Simulation summary

Compound, Space group, Functional, Bulk elastic modulus [GPa]
Cs2NaSb, Cmcm, r²SCAN+rVV10, 12
double perovskite yttrium nickel manganite, -, r²SCAN+U, 194
N2 Ti1 Zr1, R-3m, r²SCAN, 270
CsClF, I4/mmm, SevenNet-0 (machine-learned potential), 14
Mg1 Mn1 N2, R-3m, r²SCAN, 218
Ga1 La4 Mg1 Zn2, R-3m, r²SCAN, 45
norrishite (KLiMn₂Si₄O₁₂), -, r²SCAN+U, 77
BiRuTe, P21/c, r²SCAN+rVV10, 112